DFT results

ZnSrOS (P6_3mc, hexagonal) was studied in r2SCAN, where its unit cell volume equals 154.0 Å³ and its number of formula units Z equals 2. rock-salt CdTe (Fm-3m) was studied in PET-OMat-S (machine-learned potential), where its cell volume equals 230.9 Å³ and its number of formula units Z equals 4.